Calculated properties

Ga₃Al₈IrO₁₈ (P2₁/m) was studied in HSE06, where its conventional cell volume (Z = 2) equals 589.8 Å³.

Within r2SCAN+U, NaNiF3 (Cmcm) is found to have a unit cell volume (20 atoms) of 220.4 Å³.

Within r2SCAN+rVV10, CuHgBe₂GaTe₅ (P2₁) is found to have a volume of the unit cell (Z = 4) of 1054 Å³ and a volume per atom of 26.34 Å³.

Within PET-OMat-S (machine-learned potential), rock-salt sodium bromide is found to have a unit cell volume (8 atoms) of 220.0 Å³.

Ti2S3 (P63/mmc) was studied in r2SCAN+rVV10, where its unit cell volume (10 atoms) equals 178.4 Å³.

Pb₂Sn₂SeSTe₂ (Pmm2) was studied in MS2, where its unit cell volume equals 236.0 Å³, its number of atoms in the cell equals 8 and its volume per atom equals 29.50 Å³.

In₂NP (P3̄m1) was studied in vdW-DF-cx, where its volume of the conventional unit cell equals 66.69 Å³, its number of formula units Z equals 1 and its volume per atom equals 16.67 Å³.

Within GFN1-xTB (tight binding), ZrTi3O8 (Cm) is found to have a cell volume V (24 atoms) of 272.7 Å³ and a volume per atom of 11.36 Å³.

Within r2SCAN, Ag5CuAu (P2/m) is found to have a conventional cell volume of 231.4 Å³ and a number of atoms in the cell of 14.

BaSr₂CaO₄ (P4/mmm) was studied in HSE06, where its cell volume equals 140.8 Å³ and its number of formula units Z equals 1.

Ni₄B₃ (Pnma) was studied in r2SCAN, where its unit cell volume equals 229.9 Å³ and its number of atoms in the cell equals 28.

Within r2SCAN+D3(BJ)-ATM, C₂N₄O₄Te₃ (C2/c) is found to have a volume of the unit cell (52 atoms) of 922.4 Å³.

TaMo₂S₂Se₄ (P3m1) was studied in r2SCAN+rVV10, where its volume of the unit cell equals 181.8 Å³ and its number of formula units Z equals 1.

PZT 50/50 (P4mm) was studied in MACE-MPA-0 (machine-learned potential), where its unit cell volume equals 146.8 Å³, its number of atoms in the cell equals 10 and its volume per atom equals 14.68 Å³.

Within SOGGA, TaPtGe (P21/m) is found to have a unit cell volume of 94.49 Å³, a number of formula units Z of 2 and a volume per atom of 15.75 Å³.

Zr₂TaC₂ (C2/c) was studied in HSE06, where its unit cell volume (20 atoms) equals 292.6 Å³.

V₃O₆(AsO₄) (P4̄m2) was studied in r2SCAN+rVV10, where its unit-cell volume equals 172.3 Å³ and its number of atoms in the cell equals 14.

Within HSE06, ScGe₂SbSe₅ (Cm) is found to have a volume of the unit cell of 465.8 Å³ and a number of atoms in the cell of 18.

Within PBE, Cs₂CdCl₂F₂ (I4/mmm) is found to have a unit cell volume of 428.2 Å³ and a number of atoms in the cell of 14.

Within r2SCAN+rVV10, Ta₂SeS₃ (P6̄m2) is found to have a unit cell volume of 244.1 Å³, a number of formula units Z of 2 and a volume per atom of 20.34 Å³.

Within r2SCAN, ScNiAs (F4̄3m) is found to have a unit cell volume (12 atoms) of 194.4 Å³.

Within PBEsol, Co₄P₄SeS₃ (R3) is found to have a unit cell volume (hexagonal axes) of 469.6 Å³ and a number of formula units Z of 3.

LiVSeS₂ (Cm) was studied in PBEsol (remark: doubtful: it relaxed to a cell whose proportions differ from the given one's by over 8%), where its conventional cell volume equals 218.4 Å³ and its number of atoms in the cell equals 10.

Sr₂CaAu (Pnma) was studied in SevenNet-0 (machine-learned potential), where its volume of the unit cell equals 616.1 Å³ and its number of formula units Z equals 4.